Computed values

Au<sub>2</sub>BaGa<sub>2</sub> (I4/mmm, tetragonal); r²SCAN+rVV10; net magnetic moment μ 0.00 μB/atom
BaMgP<sub>2</sub>Sr (Cmc2<sub>1</sub>, orthorhombic); r²SCAN + spin-orbit coupling; Seebeck tensor component S<sub>aa</sub> at 900 K without doping -310 μV/K; thermopower S (undoped, b direction, 900 K) -350 μV/K; undoped c-axis Seebeck coefficient at 900 K -514 μV/K
Y5GaS4 (Cmcm); DFT-PBEsol; E<sub>f</sub> -1.86 eV atom⁻¹
PtCo3 (Fmmm); EAM (force field); atomic volume 11.9 Å^3/atom
Cu<sub>3</sub>P<sub>12</sub>Si<sub>8</sub>W (P1, triclinic); DFT-r2SCAN; calculated density 3.71 g cm⁻³; formation energy with respect to competing phases 124 meV atom⁻¹; cohesive energy 4.22 eV atom⁻¹; D(E<sub>F</sub>) 0.23 per eV per atom
C9H10O2 (P21); r²SCAN+rVV10; mean Bader atomic volume of carbon 10.0 Å³; mean Bader atomic volume of hydrogen 6.1 Å³; mean Bader atomic volume of oxygen 16.9 Å³
Ca3Au2Sn3 (Cmcm); DFT-r2SCAN; N(E<sub>F</sub>) with SOC 0.36 per eV per atom
monoclinic O<sub>2</sub>Zr, Ta-Mg pair (Ta<sub>Zr</sub>–Mg<sub>Zr</sub>); DFT-HSE06 (remark: the host may rearrange around Mg_Zr–Ta_Zr(+2); the host may rearrange around Mg_Zr(+1)); binding energy (energy cost of separating the pair) for Mg<sub>Zr</sub><sup>1+</sup> + Ta<sub>Zr</sub><sup>1+</sup> -> (Mg<sub>Zr</sub>–Ta<sub>Zr</sub>)<sup>2+</sup> 0.04 eV
Cu<sub>4</sub>Ga<sub>2</sub>ScTi (P4/mmm, tetragonal); DFT-r2SCAN; atomic volume 13.8 Å^3/atom
Co<sub>8</sub>Ru (I4/mmm, tetragonal); DFT-PBEsol; atomic volume 10.8 Å^3/atom
Au(111) on V2O5(001) (shcherbinaite structure); r²SCAN+rVV10 with HSE06 band edges; n-type Schottky barrier height 0.54 eV
HgMgTe<sub>5</sub>Zn<sub>3</sub> (R3m, rhombohedral), Bi substitutional on Mg (Bi<sub>Mg</sub>), 1 in every 4 substituted; DFT-HSE06; calculated maximum gap around the Fermi energy 1.219 eV; calculated ε(lowest unoccupied) − ε(highest occupied) 0.000 eV